When SrCo2Al9 (P6/mmm) is calculated with r2SCAN, the isochoric molar heat capacity at 50 K is 40 J/(mol K), the isochoric molar heat capacity at 100 K is 127 J/(mol K), the isochoric molar heat capacity at 200 K is 228 J/(mol K), the isochoric molar heat capacity at 298 K is 263 J/(mol K), the isochoric molar heat capacity at 600 K is 289 J/(mol K) and the isochoric molar heat capacity at 1000 K is 295 J/(mol K).

We ran r2SCAN on V8AlGe2 (C2/m) and found that its hull distance is 78 meV/atom, its cohesive energy (E_coh) is 4.71 eV/atom, its electronic density of states at the Fermi level N(E_F) is 0.54 per eV per atom, its bare Sommerfeld coefficient is 14.0 mJ/(mol K²) and its mass density is 6.36 g/cm^3.

When Gd7O12 (R-3) is calculated with r2SCAN, the hull distance is 99 meV/atom, the cohesive energy (E_coh) is 6.62 eV/atom, the electronic density of states at the Fermi level N(E_F) is 0.50 per eV per atom, the bare Sommerfeld coefficient is 22.2 mJ/(mol K²) and the mass density is 7.70 g/cm^3.

When Ni3Pt (I4/mmm) is calculated with r2SCAN, the hull distance is 0.0 meV/atom, the cohesive energy (E_coh) is 5.00 eV/atom, the electronic density of states at the Fermi level N(E_F) is 1.24 per eV per atom, the bare Sommerfeld coefficient is 11.64 mJ/(mol K²), the mass density is 12.98 g/cm^3 and the E_form (SOC) is -0.089 eV/atom.

When V2O3 (C2/c) is calculated with r²SCAN+U, the isochoric molar heat capacity at 50 K is 5.0 J/(mol K), the isochoric molar heat capacity at 100 K is 26.5 J/(mol K), the isochoric molar heat capacity at 200 K is 69.0 J/(mol K), the isochoric molar heat capacity at 298 K is 92.5 J/(mol K), the isochoric molar heat capacity at 600 K is 115.0 J/(mol K) and the isochoric molar heat capacity at 1000 K is 121.0 J/(mol K). As measured, V2O3 (corundum, R-3c) has a heat capacity of 104.96 J/(mol K) (298.15 K).

When CaBe2Ge2-type TbIr2Si2 is calculated with r2SCAN (remark: 4f levels left out), the hull distance is 29 meV/atom, the electronic density of states at the Fermi level N(E_F) is 0.44 per eV per atom, the bare Sommerfeld coefficient is 5.20 mJ/(mol K²), the mass density is 12 g/cm^3 and the E_form (SOC) is -1.151 eV/atom.

We ran r²SCAN+rVV10 on Rb4AuBr7 (C2/m) and found that its hull distance is 69 meV/atom, its cohesive energy (E_coh) is 2.81 eV/atom, its electronic density of states at the Fermi level N(E_F) is 0.06 per eV per atom, its bare Sommerfeld coefficient is 1.8 mJ/(mol K²), its mass density is 4.06 g/cm^3 and its E_form (SOC) is -1.347 eV/atom.

When SrCaMgAsP (Cmc2_1) is calculated with r²SCAN+rVV10, the isochoric molar heat capacity at 50 K is 31.5 J/(mol K), the isochoric molar heat capacity at 100 K is 74.0 J/(mol K), the isochoric molar heat capacity at 200 K is 106.5 J/(mol K), the isochoric molar heat capacity at 298 K is 116.0 J/(mol K), the isochoric molar heat capacity at 600 K is 122.5 J/(mol K) and the isochoric molar heat capacity at 1000 K is 124.0 J/(mol K).

When (SiO2)0.635(P2O5)0.176(TiO2)0.188 glass is calculated with r²SCAN+rVV10 (remark: a learned potential made the glass), the vibrational entropy at 300 K is 1.80 k_B per atom and the phonon zero-point energy is 101 meV/atom.

When Ag3HfTe4 (P-43m) is calculated with r²SCAN+rVV10, the hull distance is 93 meV/atom, the cohesive energy (E_coh) is 3.60 eV/atom, the electronic density of states at the Fermi level N(E_F) is 0.96 per eV per atom, the bare Sommerfeld coefficient is 18.16 mJ/(mol K²), the mass density is 6.65 g/cm^3 and the E_form (SOC) is -0.325 eV/atom.

When MgScInS4 (Imma) is calculated with r2SCAN, the entropy of lattice vibrations at 50 K is 16.1 J/(mol K), the entropy of lattice vibrations at 100 K is 56.7 J/(mol K), the entropy of lattice vibrations at 200 K is 136.5 J/(mol K), the entropy of lattice vibrations at 298 K is 196.7 J/(mol K), the entropy of lattice vibrations at 600 K is 312.2 J/(mol K) and the entropy of lattice vibrations at 1000 K is 399.7 J/(mol K).

When Nb5NiRu6 (Immm) is calculated with r2SCAN, the hull distance is 59 meV/atom, the cohesive energy (E_coh) is 6.45 eV/atom, the electronic density of states at the Fermi level N(E_F) is 0.68 per eV per atom, the bare Sommerfeld coefficient is 19.2 mJ/(mol K²) and the mass density is 10.24 g/cm^3.